Calculated properties

Ir3Ca2O8 (space group R-3m) / DFT-r2SCAN / interband part of Im ε(ω) at a photon energy of 3 eV 1.1 / interband part of Im ε(ω) at a photon energy of 5 eV 2.0
Cr (space group Pm-3n) / DFT-r2SCAN / interband part of Im ε(ω) at a photon energy of 0.5 eV 121 / interband part of Im ε(ω) at a photon energy of 0.75 eV 113 / interband part of Im ε(ω) at a photon energy of 1 eV 81 / interband part of Im ε(ω) at a photon energy of 1.25 eV 64 / interband part of Im ε(ω) at a photon energy of 1.5 eV 51 / interband part of Im ε(ω) at a photon energy of 2 eV 41
Pd4Sc3Ge2Si2 (space group Immm) / DFT-r2SCAN / interband part of Im ε(ω) at a photon energy of 0.5 eV 27 / interband part of Im ε(ω) at a photon energy of 0.75 eV 18 / interband part of Im ε(ω) at a photon energy of 1 eV 13 / interband part of Im ε(ω) at a photon energy of 1.25 eV 19 / interband part of Im ε(ω) at a photon energy of 1.5 eV 25 / interband part of Im ε(ω) at a photon energy of 2 eV 19
orthorhombic CuS (space group Cmcm) / DFT-r2SCAN / interband part of Im ε(ω) at a photon energy of 3 eV 5.4 / interband part of Im ε(ω) at a photon energy of 5 eV 8.2
MgCo8 (space group I4/mmm) / DFT-r2SCAN / interband part of Im ε(ω) at a photon energy of 0.5 eV 128 / interband part of Im ε(ω) at a photon energy of 0.75 eV 57 / interband part of Im ε(ω) at a photon energy of 1 eV 37 / interband part of Im ε(ω) at a photon energy of 1.25 eV 26 / interband part of Im ε(ω) at a photon energy of 1.5 eV 25 / interband part of Im ε(ω) at a photon energy of 2 eV 23
In3Pt4Sr2 (space group Cmce) / DFT-r2SCAN / interband part of Im ε(ω) at a photon energy of 3 eV 9.6 / interband part of Im ε(ω) at a photon energy of 5 eV 5.5
Zn2Pt3Mo (space group P4/mmm) / DFT-r2SCAN / interband part of Im ε(ω) at a photon energy of 0.5 eV 45 / interband part of Im ε(ω) at a photon energy of 0.75 eV 34 / interband part of Im ε(ω) at a photon energy of 1 eV 39 / interband part of Im ε(ω) at a photon energy of 1.25 eV 39 / interband part of Im ε(ω) at a photon energy of 1.5 eV 29 / interband part of Im ε(ω) at a photon energy of 2 eV 27
Ga2SrBa2 (space group Immm) / DFT-r2SCAN / interband part of Im ε(ω) at a photon energy of 0.5 eV 16 / interband part of Im ε(ω) at a photon energy of 0.75 eV 18 / interband part of Im ε(ω) at a photon energy of 1 eV 19 / interband part of Im ε(ω) at a photon energy of 1.25 eV 29 / interband part of Im ε(ω) at a photon energy of 1.5 eV 21 / interband part of Im ε(ω) at a photon energy of 2 eV 12
CaMg11Rh (space group C2/m) / DFT-r2SCAN / interband part of Im ε(ω) at a photon energy of 3 eV 6.6 / interband part of Im ε(ω) at a photon energy of 5 eV 1.9
Ca2RhCuSn4 (space group Amm2) / DFT-r2SCAN / interband part of Im ε(ω) at a photon energy of 3 eV 15 / interband part of Im ε(ω) at a photon energy of 5 eV 7.6
Au3Ir2Zr3 (space group P-62m) / DFT-r2SCAN / interband part of Im ε(ω) at a photon energy of 0.5 eV 78 / interband part of Im ε(ω) at a photon energy of 0.75 eV 59 / interband part of Im ε(ω) at a photon energy of 1 eV 39 / interband part of Im ε(ω) at a photon energy of 1.25 eV 37 / interband part of Im ε(ω) at a photon energy of 1.5 eV 25 / interband part of Im ε(ω) at a photon energy of 2 eV 16
Ni8Zr3Mg (space group R3m) / DFT-r2SCAN / interband part of Im ε(ω) at a photon energy of 0.5 eV 102 / interband part of Im ε(ω) at a photon energy of 0.75 eV 69 / interband part of Im ε(ω) at a photon energy of 1 eV 52 / interband part of Im ε(ω) at a photon energy of 1.25 eV 52 / interband part of Im ε(ω) at a photon energy of 1.5 eV 41 / interband part of Im ε(ω) at a photon energy of 2 eV 24
Zn4Au2Y (space group P42/mnm) / DFT-r2SCAN / interband part of Im ε(ω) at a photon energy of 0.5 eV 86 / interband part of Im ε(ω) at a photon energy of 0.75 eV 66 / interband part of Im ε(ω) at a photon energy of 1 eV 48 / interband part of Im ε(ω) at a photon energy of 1.25 eV 31 / interband part of Im ε(ω) at a photon energy of 1.5 eV 29 / interband part of Im ε(ω) at a photon energy of 2 eV 21
IrLa2 (space group P-3m1) / r²SCAN+rVV10 / interband part of Im ε(ω) at a photon energy of 0.5 eV 30 / interband part of Im ε(ω) at a photon energy of 0.75 eV 29 / interband part of Im ε(ω) at a photon energy of 1 eV 32 / interband part of Im ε(ω) at a photon energy of 1.25 eV 32 / interband part of Im ε(ω) at a photon energy of 1.5 eV 22 / interband part of Im ε(ω) at a photon energy of 2 eV 8.9
Ga2Zn3Sr (space group C2/m) / DFT-r2SCAN / interband part of Im ε(ω) at a photon energy of 0.5 eV 64 / interband part of Im ε(ω) at a photon energy of 0.75 eV 33 / interband part of Im ε(ω) at a photon energy of 1 eV 38 / interband part of Im ε(ω) at a photon energy of 1.25 eV 31 / interband part of Im ε(ω) at a photon energy of 1.5 eV 28 / interband part of Im ε(ω) at a photon energy of 2 eV 24
Nb5ScC3 (space group C2/m) / DFT-r2SCAN / interband part of Im ε(ω) at a photon energy of 3 eV 14 / interband part of Im ε(ω) at a photon energy of 5 eV 10
AgPdMgSr (space group R3m) / DFT-r2SCAN / interband part of Im ε(ω) at a photon energy of 3 eV 4.9 / interband part of Im ε(ω) at a photon energy of 5 eV 2.4
AuPt2Ba4 (space group I-42d) / DFT-r2SCAN / interband part of Im ε(ω) at a photon energy of 0.5 eV 31 / interband part of Im ε(ω) at a photon energy of 0.75 eV 30 / interband part of Im ε(ω) at a photon energy of 1 eV 23 / interband part of Im ε(ω) at a photon energy of 1.25 eV 22 / interband part of Im ε(ω) at a photon energy of 1.5 eV 17 / interband part of Im ε(ω) at a photon energy of 2 eV 5.7
Pd4ZnIn3 (space group P4/mmm) / DFT-r2SCAN / interband part of Im ε(ω) at a photon energy of 3 eV 8.0 / interband part of Im ε(ω) at a photon energy of 5 eV 6.8
CuCaGe (space group P-6m2) / DFT-r2SCAN / interband part of Im ε(ω) at a photon energy of 3 eV 9.2 / interband part of Im ε(ω) at a photon energy of 5 eV 6.8
Zr5Pb3Se (space group P63/mcm) / DFT-r2SCAN / interband part of Im ε(ω) at a photon energy of 3 eV 16 / interband part of Im ε(ω) at a photon energy of 5 eV 12
Hf2N (space group P42/mnm) / DFT-r2SCAN / interband part of Im ε(ω) at a photon energy of 0.5 eV 17 / interband part of Im ε(ω) at a photon energy of 0.75 eV 20 / interband part of Im ε(ω) at a photon energy of 1 eV 23 / interband part of Im ε(ω) at a photon energy of 1.25 eV 21 / interband part of Im ε(ω) at a photon energy of 1.5 eV 16 / interband part of Im ε(ω) at a photon energy of 2 eV 12
Al6GaZn (space group P4/mmm) / DFT-r2SCAN / interband part of Im ε(ω) at a photon energy of 0.5 eV 169 / interband part of Im ε(ω) at a photon energy of 0.75 eV 96 / interband part of Im ε(ω) at a photon energy of 1 eV 33 / interband part of Im ε(ω) at a photon energy of 1.25 eV 18 / interband part of Im ε(ω) at a photon energy of 1.5 eV 17 / interband part of Im ε(ω) at a photon energy of 2 eV 34
W2RhPt (space group Pmm2) / DFT-r2SCAN / interband part of Im ε(ω) at a photon energy of 0.5 eV 40 / interband part of Im ε(ω) at a photon energy of 0.75 eV 41 / interband part of Im ε(ω) at a photon energy of 1 eV 36 / interband part of Im ε(ω) at a photon energy of 1.25 eV 34 / interband part of Im ε(ω) at a photon energy of 1.5 eV 27 / interband part of Im ε(ω) at a photon energy of 2 eV 24